{"compound": "Mg3FeO4", "space_group": "P-1", "method": "r2SCAN+U", "magnetic moment [μB per formula unit]": 0.00}
{"compound": "CdAl3SiN5", "space_group": "P21", "method": "HSE06", "magnetic moment [μB per formula unit]": 0.00}
{"compound": "InGaAl2Sb4", "space_group": "I-4", "method": "r²SCAN", "magnetic moment [μB/formula unit]": 0.00}
{"compound": "Nb2PdB6", "space_group": "P6/mmm", "method": "r²SCAN", "total magnetic moment [μB/formula unit]": 0.00}
{"compound": "Cs2MoI6", "space_group": "P-3m1", "method": "PBEsol+U", "remark": "another spin order may be lower", "net magnetic moment [μB per formula unit]": 2.00}
{"compound": "KCrMoF7", "space_group": "P21/m", "method": "PBE", "net magnetic moment [μB/formula unit]": 0.00}
{"compound": "CaFe2S4", "space_group": "P4/nbm", "method": "r²SCAN", "total spin moment per formula unit [μB]": 0.00}
{"compound": "Mn3NiSb3As5", "space_group": "Pm", "method": "PBE", "remark": "not the ground state", "net magnetisation per formula unit [Bohr magnetons]": 2.24}
{"compound": "Cs4RhO4", "space_group": "C2/m", "method": "HSE06", "remark": "another spin order may be lower", "net magnetic moment [μB per formula unit]": 3.00}
{"compound": "Sc(SeH)S", "space_group": "Cmc21", "method": "HSE06+D3", "total magnetic moment per formula unit [μB]": 0.00}
{"compound": "NaGaGeO4", "space_group": "Pna21", "method": "r²SCAN", "net magnetic moment [μB per formula unit]": 0.00}
{"compound": "Sc2BiSe", "space_group": "P-6m2", "method": "r²SCAN", "total spin moment per formula unit [μB]": 0.00}
{"compound": "MgMnSeTe", "space_group": "Pmm2", "method": "LDA", "remark": "not the ground state", "total spin moment [μB/formula unit]": 5.0}
{"compound": "LuU2N2Se3", "space_group": "I4/mmm", "method": "r²SCAN", "net moment per formula unit [μB]": 0.00}
{"compound": "KMgBr3", "space_group": "Cmcm", "method": "r2SCAN+rVV10", "magnetic moment [μB per formula unit]": 0.00}
{"compound": "FeCoRhSbAs4", "space_group": "Cmc21", "method": "r2SCAN+rVV10", "magnetic moment [μB per formula unit]": 0.00}
{"compound": "FeNiSe4", "space_group": "C2/m", "method": "r2SCAN+rVV10", "remark": "other calculations of this phase find no net moment", "net magnetic moment [μB/formula unit]": 1.58}
{"compound": "TlScMo2O8", "space_group": "P-3m1", "method": "r²SCAN", "magnetic moment [μB per formula unit]": 0.00}
{"compound": "NbCoNi", "space_group": "Imma", "method": "r²SCAN", "total magnetic moment per formula unit [μB]": 2.34}
{"compound": "Ag2ZnSiSe4", "space_group": "Pc", "method": "r²SCAN", "net magnetic moment [μB per formula unit]": 0.00}
{"compound": "GdCu2Br5", "space_group": "I4/m", "method": "r2SCAN+rVV10", "magnetic moment per formula unit [μB]": 0.00}
{"compound": "Mn2FeSn", "space_group": "F-43m", "method": "HSE06", "remark": "another spin order may be lower", "magnetic moment [μB/formula unit]": 11.38}
{"compound": "Ti2CuPd5", "space_group": "I4/mmm", "method": "PBEsol", "remark": "other calculations of this phase find no net moment", "magnetic moment per formula unit [μB]": 0.91}
{"compound": "CsTl3F4", "space_group": "P4/nmm", "method": "r2SCAN+rVV10", "total spin moment [μB per formula unit]": 0.00}